Formula; Symmetry; Functional; Result
GeGaSbSe; P3m1; vdW-DF3-opt2; "conventional cell volume 108.1 Å³; number of atoms in the cell 4"
Sc₄Pd₂CuIn; R3̄m; r2SCAN; "unit cell volume (hexagonal axes) 449.7 Å³; number of atoms in the cell 24; volume per atom 18.74 Å³"
Ti2H; C2/m; HSEsol; conventional cell volume (Z = 2) 68.85 Å³
germanium(II) telluride; C2/m; rVV10; "unit cell volume 259.0 Å³; number of formula units Z 4; volume per atom 32.38 Å³"
D024 TiPd3; P63/mmc; vdW-DF2; "volume of the conventional unit cell 263.2 Å³; number of formula units Z 4; volume per atom 16.45 Å³"
TaTi₂W₃; P4/mmm; OFR2; "unit cell volume 96.08 Å³; number of atoms in the cell 6; volume per atom 16.01 Å³"
ZrRhGa; P-62m; r2SCAN; "unit cell volume 152.4 Å³; number of formula units Z 3; volume per atom 16.93 Å³"
Ir2RhAl3; Cmmm; r2SCAN; "cell volume V 160.1 Å³; number of formula units Z 2"